formula	space group	case	theory	remark	result
cubic CaTe<sub>2</sub>	Pa-3	F<sub>Te</sub> center	r2SCAN+rVV10 with HSE06 band edges	-	(+/−) defect level above the top of the valence band 0.56 eV; (+/−) defect level below the bottom of the conduction band 2.03 eV
rhombohedral Ca<sub>4</sub>NiO<sub>6</sub>	R-3c	Y<sub>Ca</sub> center, site 18e at 0.37 0 0.25	r2SCAN with HSE06 band edges	further charges may be stable	(+/0) defect level above the top of the valence band 2.12 eV; (+/0) defect level below the bottom of the conduction band 0.92 eV
trigonal Sr<sub>2</sub>CaO<sub>3</sub>	P-3m1	Eu<sub>Ca</sub> center	r2SCAN with HSE06 band edges	-	(2+/+) defect level above the top of the valence band 0.53 eV; (2+/+) defect level below the bottom of the conduction band 4.34 eV; (+/0) defect level above the top of the valence band 3.12 eV; (+/0) defect level below the bottom of the conduction band 1.75 eV
monoclinic Na<sub>2</sub>BeB<sub>2</sub>O<sub>5</sub>	C2/c	Al<sub>Be</sub> center	r2SCAN with HSE06 band edges	-	(+/0) defect level above the top of the valence band 5.89 eV; (+/0) defect level below the bottom of the conduction band 0.87 eV; (0/−) defect level above the top of the valence band 6.19 eV; (0/−) defect level below the bottom of the conduction band 0.57 eV
monoclinic HgCd<sub>2</sub>Se<sub>3</sub>	Cc	V<sub>Hg</sub> center	HSE06	-	(2+/0) defect level above the top of the valence band 0.45 eV; (2+/0) defect level below the bottom of the conduction band 0.49 eV; (0/2−) defect level above the top of the valence band 0.55 eV; (0/2−) defect level below the bottom of the conduction band 0.39 eV
monoclinic Pd(NO<sub>3</sub>)<sub>2</sub>	P2<sub>1</sub>/c	Cl<sub>O</sub> center, site 4e at 0.03 0.19 0.21	r2SCAN+rVV10 with HSE06 band edges	-	(+/0) defect level above the top of the valence band 0.87 eV; (+/0) defect level below the bottom of the conduction band 2.67 eV; (0/−) defect level above the top of the valence band 2.25 eV; (0/−) defect level below the bottom of the conduction band 1.29 eV
HgCd7Te8	F-43m	Cd vacancy, site 24g at 0.0 0.25 0.25	HSE06	-	(2+/0) defect level above the top of the valence band 0.09 eV; (2+/0) defect level below the bottom of the conduction band 1.19 eV; (0/2−) defect level above the top of the valence band 0.56 eV; (0/2−) defect level below the bottom of the conduction band 0.71 eV
monoclinic ZrO<sub>2</sub>	-	B<sub>Zr</sub> center	r2SCAN with HSE06 band edges	-	(0/−) defect level above the top of the valence band 1.04 eV; (0/−) defect level below the bottom of the conduction band 4.16 eV
orthorhombic TlAgTe	Pnma	Pb<sub>Tl</sub> center	HSE06	-	(+/0) defect level above the top of the valence band 1.08 eV; (+/0) defect level below the bottom of the conduction band 0.00 eV
cubic SrLa<sub>2</sub>O<sub>4</sub>	Fd-3m	V<sub>O</sub> center	r2SCAN with HSE06 band edges	further charges may be stable	(2+/+) defect level above the top of the valence band 2.81 eV; (2+/+) defect level below the bottom of the conduction band 2.33 eV; (+/0) defect level above the top of the valence band 4.12 eV; (+/0) defect level below the bottom of the conduction band 1.02 eV
orthorhombic GaVO<sub>4</sub>	Cmcm	O<sub>i</sub> center	r2SCAN with HSE06 band edges	further charges may be stable	(+/0) defect level above the top of the valence band 1.59 eV; (+/0) defect level below the bottom of the conduction band 3.18 eV; (0/2−) defect level above the top of the valence band 3.34 eV; (0/2−) defect level below the bottom of the conduction band 1.42 eV
monoclinic TaVO<sub>5</sub>	P2<sub>1</sub>/c	Co<sub>Ta</sub> center, site 4e at 0.06 0.25 0.36	HSE06	-	(3+/2−) defect level above the top of the valence band 1.12 eV; (3+/2−) defect level below the bottom of the conduction band 2.48 eV; (2−/3−) defect level above the top of the valence band 2.25 eV; (2−/3−) defect level below the bottom of the conduction band 1.36 eV
cubic CaF<sub>2</sub>	Fm-3m	V<sub>Ca</sub> center	r2SCAN	the host may rearrange around v_Ca(0)	(0/−) defect level above the top of the valence band 0.42 eV
monoclinic BaZn<sub>2</sub>(AsO<sub>4</sub>)<sub>2</sub>	P2<sub>1</sub>/c	V<sub>Ba</sub> center	r2SCAN with HSE06 band edges	-	(−/2−) defect level above the top of the valence band 2.12 eV; (−/2−) defect level below the bottom of the conduction band 3.07 eV
β-Ga2O3	C2/m	N on O's site next to Zn on Ga's site	HSE06	N_O–Zn_Ga(+1) is lower with its parts further apart; N_O–Zn_Ga(+1) has rearranged away from the named sites; the host may rearrange around N_O–Zn_Ga(+1)	(2+/+) defect level above the top of the valence band 1.44 eV; (2+/+) defect level below the bottom of the conduction band 2.75 eV; (+/0) defect level above the top of the valence band 1.74 eV; (+/0) defect level below the bottom of the conduction band 2.44 eV
monoclinic ordered K<sub>1.5</sub>Na<sub>0.5</sub>ThO<sub>3</sub>	C2/c	V<sub>O</sub> center, site 8f at 0.15 0.27 0.65	DD-RSH-CAM	further charges may be stable	(2+/+) defect level above the top of the valence band 3.67 eV; (2+/+) defect level below the bottom of the conduction band 3.39 eV; (+/0) defect level above the top of the valence band 5.28 eV; (+/0) defect level below the bottom of the conduction band 1.78 eV